First-principles data

BeIn₂S₄ [I4̄2m] by r2SCAN meta-GGA → phonon free energy at 50 K 46 meV/atom, phonon free energy at 100 K 43 meV/atom, phonon free energy at 200 K 27 meV/atom, phonon free energy at 298 K 3 meV/atom, phonon free energy at 600 K -112 meV/atom, phonon free energy at 1000 K -322 meV/atom
Fe₂Rh₃ [I4/mmm] by r2SCAN meta-GGA → C11 327 GPa, C12 166 GPa, C13 170 GPa, C33 304 GPa, C44 122 GPa, C66 121 GPa
Zn₄MnTe₅ [I4̄] by r2SCAN+rVV10 and PBEsol+U → high-frequency dielectric constant 8.56, vibrational part of the static dielectric constant 2.41, optical index n 2.93, birefringence δ 0.001, below-gap reflectance 0.241, αe 49.1 Å³ per formula unit
Mg₂Zr₄CN [P3̄m1] by PET-OMAD-S (machine-learned potential) → lowest ω_opt(Γ) (< 0 if imaginary) 40.09 1/cm
BaB₅O₇F₃ [Cmc2₁] by r2SCAN meta-GGA → ΔE_hull 2 meV/atom, atomization energy per atom 6.41 eV atom⁻¹, crystal density 3.15 g/cm^3
TaAs [I4₁md] by r2SCAN meta-GGA → formation enthalpy -0.63 eV atom⁻¹
Sr3Si2As4 [C2/c] by r2SCAN+SOC (remark: The undoped crystal's own electrons and holes change the coefficient by 10 μV/K or more up to 10¹⁸ per cm³ at 900 K, and the second set's often at heavier doping and lower temperature too. Those values hang on the gap, and on giving electrons and holes the same relaxation time. r2SCAN usually makes a gap too narrow. HSE06 gives these bands a gap of 1.47 eV) → Seebeck coefficient along the maximum-conductivity direction at zero doping and T = 600 K -952 μV K⁻¹, Seebeck coefficient along the maximum-conductivity direction at zero doping and T = 900 K -670 μV K⁻¹, zero-doping Seebeck coefficient at 600 K in the second most conductive principal direction -368 μV K⁻¹, zero-doping Seebeck coefficient at 900 K in the second most conductive principal direction -390 μV K⁻¹, thermopower S at 600 K (undoped, direction of third-highest electrical conductivity) 368 μV K⁻¹, thermopower S at 900 K (undoped, direction of third-highest electrical conductivity) 52 μV K⁻¹
Bi₃PdO₇ [C222₁] by r2SCAN meta-GGA → Bi 6s partial density of states at the Fermi level per eV per Bi atom 0.28, Bi 6p partial density of states at the Fermi level per eV per Bi atom 0.028, Pd 4d partial density of states at the Fermi level per eV per Pd atom 0.50, O 2p partial density of states at the Fermi level per eV per O atom 0.43
ThSb₂O₇ [Imma], wavelength: 248, thickness: 2000, diameter: 80, bias: 5, gap: HSE06, bands: semilocal by AMSET (on r2SCAN's bands) → μe in the photodiode 42.7 cm²/Vs, μp in the photodiode 1.9 cm²/Vs
sinoite (Si₂ON₂), ruthenium-on-silicon substitution by HSE06 hybrid DFT → PL band width W(300 K) for hole capture by the -1 state 0.75 eV
CoBe7 [Fm-3m] by r2SCAN meta-GGA → maximum magnetic moment on an individual atom 0.96 μB, spontaneous magnetization 0.00 T, spin polarization ratio at the Fermi energy (absolute value) 0.00 %, magnetic energy difference ΔE = E_other − EFM (lowest-energy other order) -11 meV per magnetic atom
K2Cd(SeO3)2 [R-3m], N on O's site, in the growth that favours it most by r2SCAN with HSE06 band edges → formation energy in the +1 charge state with the Fermi level at the valence band maximum 3.04 eV, formation energy in the 0 charge state with the Fermi level at the valence band maximum 4.11 eV, formation energy in the -1 charge state with the Fermi level at the valence band maximum 6.38 eV
Sc₃MgAl [Cmcm] by r2SCAN meta-GGA → Sc 3d partial density of states at the Fermi level per eV per Sc atom 0.90, Al 3p partial density of states at the Fermi level per eV per Al atom 0.17
baddeleyite-type NbON, cobalt-on-niobium substitution by r2SCAN with HSE06 band edges (remark: further charges may be stable) → ZPL energy for hole capture by the -2 charge state 1.48 eV, Franck–Condon shift for hole capture at charge -2 0.69 eV, average phonon energy ⟨ħω⟩ for hole trapping at a defect of charge -2 37 meV, lower-bound estimate of the Huang–Rhys parameter S for hole trapping in charge state -2 18.5, classical activation barrier to radiationless hole capture at a centre of charge -2 0.23 eV, peak photon energy emitted if hole capture by the -2 charge state is radiative 0.79 eV
Mg₁₄NiCoO₁₆ [Pmmm] by r2SCAN+U → bulk/shear modulus ratio 1.32, compressional wave velocity 9.29 km s⁻¹, vt 5.71 km s⁻¹, mean sound velocity vm 6.30 km s⁻¹, Debye characteristic temperature 892 K, κph,min 2.6 W m-1 K-1
Ca₄Hf₄O₁₁ [Pm] by HSE06 hybrid DFT → computed direct band gap 1.52 eV, computed band-gap energy (incl. SOC) 1.52 eV, computed direct gap Eg,dir with spin-orbit coupling included 1.52 eV